1. NaV2O4 (space group Pmc2_1, #26): r²SCAN+U magnetisation 0.49 T
2. Ni2CrS4 (space group Imma, #74): DFT (r2SCAN) magnetisation 0.22 T, spin polarisation at Fermi level 69 %
3. Cs2YMn3Cl12 (space group R-3m): r²SCAN+U+rVV10 magnetisation 0.30 T, spin polarisation at Fermi level 100 %
4. Ba7Ir12B12 (space group R-3m): DFT (r2SCAN) magnetisation 0.019 T, spin polarisation at Fermi level -3 %